Calculated properties

LaNi$_{4}$Sb$_{12}$ [No. 204]; r2SCAN meta-GGA; E$_{hull}$: 81 meV/atom; cohesion energy: 3.36 eV/atom; electronic density of states at the Fermi level N(E$_{F}$): 0.67 per eV per atom; unenhanced Sommerfeld coefficient γ: 26.9 mJ/(mol K²); volumetric mass density: 7.62 g/cm^3; energy of formation including the spin-orbit interaction: -0.236 eV/atom
ScPdCuSi$_{2}$ [No. 119]; r2SCAN meta-GGA; E$_{hull}$: 0.0 meV/atom; cohesion energy: 4.97 eV/atom; electronic density of states at the Fermi level N(E$_{F}$): 0.31 per eV per atom; unenhanced Sommerfeld coefficient γ: 3.65 mJ/(mol K²); volumetric mass density: 5.90 g/cm^3
Ta3MoCr8 [P3m1]; r2SCAN meta-GGA; E$_{hull}$: 179 meV/atom; cohesion energy: 4.65 eV/atom; electronic density of states at the Fermi level N(E$_{F}$): 1.00 per eV per atom; unenhanced Sommerfeld coefficient γ: 28.2 mJ/(mol K²); volumetric mass density: 10.82 g/cm^3; energy of formation including the spin-orbit interaction: 0.133 eV/atom
MgZrZn$_{2}$ [No. 123]; r2SCAN meta-GGA; E$_{hull}$: 62 meV/atom; cohesion energy: 2.80 eV/atom; electronic density of states at the Fermi level N(E$_{F}$): 0.50 per eV per atom; unenhanced Sommerfeld coefficient γ: 4.68 mJ/(mol K²); volumetric mass density: 5.78 g/cm^3
Nb$_{2}$V$_{3}$As$_{2}$ [No. 12]; r2SCAN meta-GGA; E$_{hull}$: 85 meV/atom; cohesion energy: 5.15 eV/atom; electronic density of states at the Fermi level N(E$_{F}$): 0.59 per eV per atom; unenhanced Sommerfeld coefficient γ: 9.66 mJ/(mol K²); volumetric mass density: 7.61 g/cm^3
MgGa$_{8}$ [No. 139]; r2SCAN meta-GGA; E$_{hull}$: 119 meV/atom; cohesion energy: 2.65 eV/atom; electronic density of states at the Fermi level N(E$_{F}$): 0.35 per eV per atom; unenhanced Sommerfeld coefficient γ: 7.47 mJ/(mol K²); volumetric mass density: 6.00 g/cm^3
Ca$_{4}$In$_{5}$ [No. 194]; r2SCAN meta-GGA; E$_{hull}$: 143 meV/atom; cohesion energy: 2.70 eV/atom; electronic density of states at the Fermi level N(E$_{F}$): 0.50 per eV per atom; unenhanced Sommerfeld coefficient γ: 10.53 mJ/(mol K²); volumetric mass density: 4.52 g/cm^3
Cs$_{2}$Li$_{2}$VTe$_{4}$ [No. 21]; r²SCAN+rVV10; E$_{hull}$: 8 meV/atom; cohesion energy: 3.22 eV/atom; electronic density of states at the Fermi level N(E$_{F}$): 0.17 per eV per atom; unenhanced Sommerfeld coefficient γ: 3.60 mJ/(mol K²); volumetric mass density: 4.39 g/cm^3; energy of formation including the spin-orbit interaction: -1.017 eV/atom
KNa$_{2}$Hg$_{4}$ [No. 139]; r2SCAN meta-GGA; E$_{hull}$: 0.0 meV/atom; cohesion energy: 0.98 eV/atom; electronic density of states at the Fermi level N(E$_{F}$): 0.37 per eV per atom; unenhanced Sommerfeld coefficient γ: 6.02 mJ/(mol K²); volumetric mass density: 7.53 g/cm^3; energy of formation including the spin-orbit interaction: -0.300 eV/atom
EuHg$_{3}$ [No. 194]; r2SCAN meta-GGA; E$_{hull}$: 0.0 meV/atom; cohesion energy: 1.37 eV/atom; electronic density of states at the Fermi level N(E$_{F}$): 0.57 per eV per atom; unenhanced Sommerfeld coefficient γ: 5.40 mJ/(mol K²); volumetric mass density: 12.06 g/cm^3; energy of formation including the spin-orbit interaction: -0.512 eV/atom
Pt6AlGe [P4/mmm]; r2SCAN meta-GGA; E$_{hull}$: 40 meV/atom; cohesion energy: 5.69 eV/atom; electronic density of states at the Fermi level N(E$_{F}$): 0.48 per eV per atom; unenhanced Sommerfeld coefficient γ: 8.96 mJ/(mol K²); volumetric mass density: 17.63 g/cm^3; energy of formation including the spin-orbit interaction: -0.462 eV/atom
Au4In3Ge [Pmm2]; r2SCAN meta-GGA; E$_{hull}$: 57 meV/atom; cohesion energy: 3.25 eV/atom; electronic density of states at the Fermi level N(E$_{F}$): 0.29 per eV per atom; unenhanced Sommerfeld coefficient γ: 5.44 mJ/(mol K²); volumetric mass density: 12.21 g/cm^3; energy of formation including the spin-orbit interaction: -0.158 eV/atom
Zr$_{2}$Mn$_{5}$AlB$_{2}$ [No. 127]; r2SCAN meta-GGA; E$_{hull}$: 102 meV/atom; cohesion energy: 4.70 eV/atom; electronic density of states at the Fermi level N(E$_{F}$): 0.53 per eV per atom; unenhanced Sommerfeld coefficient γ: 12.4 mJ/(mol K²); volumetric mass density: 6.56 g/cm^3
BaPd$_{2}$SnP [No. 129]; r2SCAN meta-GGA; E$_{hull}$: 80 meV/atom; cohesion energy: 4.16 eV/atom; electronic density of states at the Fermi level N(E$_{F}$): 0.51 per eV per atom; unenhanced Sommerfeld coefficient γ: 5.95 mJ/(mol K²); volumetric mass density: 7.73 g/cm^3; energy of formation including the spin-orbit interaction: -0.783 eV/atom
FeNbMo$_{2}$Se$_{8}$ [No. 25]; r²SCAN+rVV10; E$_{hull}$: 46 meV/atom; cohesion energy: 4.44 eV/atom; electronic density of states at the Fermi level N(E$_{F}$): 0.14 per eV per atom; unenhanced Sommerfeld coefficient γ: 4.0 mJ/(mol K²); volumetric mass density: 6.49 g/cm^3
MgZn$_{3}$ [No. 194]; r2SCAN meta-GGA; E$_{hull}$: 69 meV/atom; cohesion energy: 1.59 eV/atom; electronic density of states at the Fermi level N(E$_{F}$): 0.23 per eV per atom; unenhanced Sommerfeld coefficient γ: 2.20 mJ/(mol K²); volumetric mass density: 5.87 g/cm^3
SrMn$_{3}$Al$_{9}$ [No. 12]; r2SCAN meta-GGA; E$_{hull}$: 31 meV/atom; cohesion energy: 3.61 eV/atom; electronic density of states at the Fermi level N(E$_{F}$): 0.38 per eV per atom; unenhanced Sommerfeld coefficient γ: 11.7 mJ/(mol K²); volumetric mass density: 3.81 g/cm^3
CaMgIn [P63/mmc]; r2SCAN meta-GGA; E$_{hull}$: 17 meV/atom; cohesion energy: 2.47 eV/atom; electronic density of states at the Fermi level N(E$_{F}$): 0.41 per eV per atom; unenhanced Sommerfeld coefficient γ: 2.88 mJ/(mol K²); volumetric mass density: 3.69 g/cm^3
La$_{5}$PdIn$_{4}$ [No. 123]; r2SCAN meta-GGA; E$_{hull}$: 48 meV/atom; cohesion energy: 3.99 eV/atom; electronic density of states at the Fermi level N(E$_{F}$): 0.72 per eV per atom; unenhanced Sommerfeld coefficient γ: 17.1 mJ/(mol K²); volumetric mass density: 7.08 g/cm^3
La6PtZn5 [Cmmm]; r2SCAN meta-GGA; E$_{hull}$: 26 meV/atom; cohesion energy: 3.52 eV/atom; electronic density of states at the Fermi level N(E$_{F}$): 0.76 per eV per atom; unenhanced Sommerfeld coefficient γ: 21.4 mJ/(mol K²); volumetric mass density: 7.19 g/cm^3; energy of formation including the spin-orbit interaction: -0.466 eV/atom
HfTaAlC [No. 187]; r2SCAN meta-GGA; E$_{hull}$: 33 meV/atom; cohesion energy: 7.07 eV/atom; electronic density of states at the Fermi level N(E$_{F}$): 0.33 per eV per atom; unenhanced Sommerfeld coefficient γ: 3.08 mJ/(mol K²); volumetric mass density: 10.85 g/cm^3; energy of formation including the spin-orbit interaction: -0.697 eV/atom
Mg$_{3}$Ni$_{2}$Ga [No. 227]; r2SCAN meta-GGA; E$_{hull}$: 0.0 meV/atom; cohesion energy: 3.18 eV/atom; electronic density of states at the Fermi level N(E$_{F}$): 0.42 per eV per atom; unenhanced Sommerfeld coefficient γ: 5.88 mJ/(mol K²); volumetric mass density: 4.65 g/cm^3
ScHf2Co9 [R-3m]; r2SCAN meta-GGA; E$_{hull}$: 44 meV/atom; cohesion energy: 5.13 eV/atom; electronic density of states at the Fermi level N(E$_{F}$): 0.98 per eV per atom; unenhanced Sommerfeld coefficient γ: 27.7 mJ/(mol K²); volumetric mass density: 9.79 g/cm^3; energy of formation including the spin-orbit interaction: -0.194 eV/atom
W2Mo [I4/mmm]; r2SCAN meta-GGA; E$_{hull}$: 2 meV/atom; cohesion energy: 7.19 eV/atom; electronic density of states at the Fermi level N(E$_{F}$): 0.43 per eV per atom; unenhanced Sommerfeld coefficient γ: 3.03 mJ/(mol K²); volumetric mass density: 16.23 g/cm^3; energy of formation including the spin-orbit interaction: 0.005 eV/atom